{"compound": "G-phase Al16Co7Zr6", "method": "DFT (PBEsol)", "unit-cell volume (116 atoms) [Å³]": 1699}
{"compound": "GaGe3PS6", "space_group": "R3m", "method": "HSEsol", "volume of the unit cell (hexagonal axes, 33 atoms) [Å³]": 812.8}
{"compound": "BaSrPtO3", "space_group": "C2/m", "method": "DFT (r2SCAN)", "unit-cell volume (24 atoms) [Å³]": 394.8, "volume per atom [Å³]": 16.45}
{"compound": "ordered Mo0.5W0.5Te2", "space_group": "Pmm2", "method": "rev-vdW-DF2", "unit cell volume [Å³]": 174.4, "number of atoms in the cell": 6}
{"compound": "AgNd5Te4", "space_group": "I4/m", "method": "DFT (r2SCAN)", "cell volume V [Å³]": 631.4, "number of formula units Z": 2}
{"compound": "CaMg2AsBi", "space_group": "P3m1", "method": "PET-MAD-S 1.6 (machine-learned potential)", "volume of the unit cell (Z = 1) [Å³]": 132.9}
{"compound": "ZnMgGe2O4", "space_group": "Cm", "method": "DFT (PBEsol)", "unit-cell volume [Å³]": 410.8, "number of atoms in the cell": 32}
{"compound": "Ag2Na", "space_group": "Fd-3m", "method": "SevenNet-0 (machine-learned potential)", "cell volume [Å³]": 521.2, "number of atoms in the cell": 24}
{"compound": "TlCa2N", "space_group": "Cmcm", "method": "DFT (r2SCAN)", "volume of the unit cell (Z = 4) [Å³]": 354.7}
{"compound": "AuKH2", "space_group": "Pnma", "method": "DFT (r2SCAN)", "unit cell volume [Å³]": 311.8, "number of formula units Z": 4}
{"compound": "vanadium monophosphide", "space_group": "P63/mmc", "method": "r2SCAN+SOC", "unit-cell volume (8 atoms) [Å³]": 109.5}
{"compound": "Al2CuHf", "space_group": "P4/mmm", "method": "DFT (r2SCAN)", "conventional cell volume [Å³]": 63.31, "number of atoms in the cell": 4}
{"compound": "dititanium nitride", "space_group": "Fd-3m", "method": "DFT (r2SCAN)", "cell volume V (Z = 16) [Å³]": 592.8, "volume per atom [Å³]": 12.35}
{"compound": "Pb2SeTe", "space_group": "P4/nmm", "method": "DFT (LDA)", "unit cell volume [Å³]": 244.0, "number of formula units Z": 2}
{"compound": "InGa4As3Bi2", "space_group": "R3m", "method": "PET-OMat-S (machine-learned potential)", "cell volume V (hexagonal axes) [Å³]": 865.9, "number of formula units Z": 3, "volume per atom [Å³]": 28.86}
{"compound": "CdCu2SiS4", "space_group": "Pmn21", "method": "DFT (r2SCAN)", "unit cell volume [Å³]": 305.8, "number of formula units Z": 2}
{"compound": "SmTaO4", "space_group": "I41/amd", "method": "DFT (PBE)", "unit cell volume (Z = 4) [Å³]": 376.8, "volume per atom [Å³]": 15.70}
{"compound": "Al5Y3N8", "space_group": "Cmm2", "method": "PET-MAD-S 1.6+D3(BJ) (machine-learned potential)", "volume of the conventional unit cell (32 atoms) [Å³]": 342.1}
{"compound": "BiPd6La", "space_group": "Fm-3m", "method": "DFT (r2SCAN)", "volume of the conventional unit cell (32 atoms) [Å³]": 570.2}
{"compound": "SnZnO2", "space_group": "P4mm", "method": "DFT (LDA)", "cell volume [Å³]": 64.45, "number of formula units Z": 1}
{"compound": "rock-salt scandium(III) nitride", "space_group": "Fm-3m", "method": "MS2", "cell volume [Å³]": 91.06, "number of atoms in the cell": 8}
{"compound": "Sn2Mg2GeO8", "space_group": "C2", "method": "r2SCAN+D3(BJ)-ATM", "cell volume V [Å³]": 302.5, "number of formula units Z": 2}
{"compound": "RhPdSn", "space_group": "Pnma", "method": "DFT (r2SCAN)", "cell volume V (12 atoms) [Å³]": 194.6, "volume per atom [Å³]": 16.22}
{"compound": "YLi2SbTe4", "space_group": "P2/m", "method": "DFT (PBEsol)", "unit-cell volume [Å³]": 219.9, "number of formula units Z": 1}
{"compound": "SnMg4SiO8", "space_group": "C2/m", "method": "DFT (PBEsol)", "cell volume V [Å³]": 298.0, "number of formula units Z": 2, "volume per atom [Å³]": 10.64}
{"compound": "CrHf3N4", "space_group": "P4/mmm", "method": "DFT (PBEsol)", "unit-cell volume [Å³]": 86.66, "number of formula units Z": 1}
{"compound": "ordered TaMo1.5W0.5", "space_group": "Cmmm", "method": "r2SCAN-L", "unit cell volume (12 atoms) [Å³]": 198.3}
{"compound": "Cd3K2RbSb3", "space_group": "P-6m2", "method": "HSEsol", "cell volume V [Å³]": 311.6, "number of formula units Z": 1}
{"compound": "Sr3AsClBr2", "space_group": "P4/mmm", "method": "LAK", "unit cell volume (Z = 1) [Å³]": 242.0}
{"compound": "SiSeS", "space_group": "I212121", "method": "DFT (r2SCAN)", "cell volume (12 atoms) [Å³]": 292.9}
{"compound": "AgZrCd", "space_group": "P63/mmc", "method": "BLYP", "cell volume V (6 atoms) [Å³]": 126.7}
{"compound": "PbGa", "space_group": "R-3m", "method": "PET-OMAD-S (machine-learned potential)", "conventional cell volume (hexagonal axes) [Å³]": 150.3, "number of formula units Z": 3}